HSE06 + spin-orbit coupling gives In0.8125Ga0.1875P/In0.6875Al0.3125As0.875P0.125 on In0.625Al0.375As(001) a conduction band offset ΔEc (positive if lower in In0.8125Ga0.1875P) of -0.0437 eV, a valence band offset ΔEv (positive if lower in In0.6875Al0.3125As0.875P0.125) of -0.132 eV, a calculated band gap Eg of In0.8125Ga0.1875P of 1.28 eV and a calculated band gap Eg of In0.6875Al0.3125As0.875P0.125 of 1.10 eV.
HSE06 + spin-orbit coupling gives an In0.1875Al0.1875Ga0.625Sb/GaSb heterostructure (substrate: GaSb(001)) a conduction band offset ΔEc (positive if lower in In0.1875Al0.1875Ga0.625Sb) of -0.102 eV, a valence band offset ΔEv (positive if lower in GaSb) of -0.015 eV, a calculated band gap Eg of In0.1875Al0.1875Ga0.625Sb of 0.706 eV and a calculated band gap Eg of GaSb of 0.589 eV.
HSE06 + spin-orbit coupling gives an Al0.5625In0.4375As/AlAs heterostructure (substrate: In0.125Ga0.875As(001)) a conduction band offset ΔEc (positive if lower in Al0.5625In0.4375As) of -0.052 eV, a valence band offset ΔEv (positive if lower in AlAs) of 0.334 eV, a calculated band gap Eg of Al0.5625In0.4375As of 1.652 eV and a calculated band gap Eg of AlAs of 1.933 eV.
HSE06 + spin-orbit coupling gives In0.0625Al0.875Ga0.0625N/In0.1875Al0.375Ga0.4375N on GaN(0001) a conduction band offset ΔEc (positive if lower in In0.0625Al0.875Ga0.0625N) of -0.980 eV, a calculated band gap Eg of In0.0625Al0.875Ga0.0625N of 4.608 eV and a calculated band gap Eg of In0.1875Al0.375Ga0.4375N of 3.201 eV.
a dielectric-dependent hybrid + spin-orbit coupling gives a NaNb0.5Ta0.5O3/Na0.5K0.5NbO3 heterostructure (substrate: SrTiO3(001)) (remark: this method failed a lab check: barrier for electrons) a conduction band offset ΔEc (positive if lower in NaNb0.5Ta0.5O3) of -0.578 eV.
a dielectric-dependent hybrid + spin-orbit coupling predicts that Ca0.5Pb0.5SnO3/Ba0.5Sr0.5TiO3 on Ba0.5Sr0.5TiO3(001) (remark: this method failed a lab check: barrier for electrons) has a conduction band offset ΔEc (positive if lower in Ca0.5Pb0.5SnO3) of -0.680 eV.
HSE06 + spin-orbit coupling predicts that GaAs0.375Sb0.625/GaAs0.5Sb0.5 on InP(110) has a conduction band offset ΔEc (positive if lower in GaAs0.375Sb0.625) of -0.066 eV, a valence band offset ΔEv (positive if lower in GaAs0.5Sb0.5) of 0.148 eV, a calculated band gap Eg of GaAs0.375Sb0.625 of 0.645 eV and a calculated band gap Eg of GaAs0.5Sb0.5 of 0.726 eV.
a dielectric-dependent hybrid + spin-orbit coupling predicts that β-Al0.75Ga1.25O3/β-Al0.5Ga1.5O3 on β-Ga2O3(001) has a conduction band offset ΔEc (positive if lower in β-Al0.75Ga1.25O3) of -0.230 eV, a calculated band gap Eg of β-Al0.75Ga1.25O3 of 5.714 eV and a calculated band gap Eg of β-Al0.5Ga1.5O3 of 5.391 eV.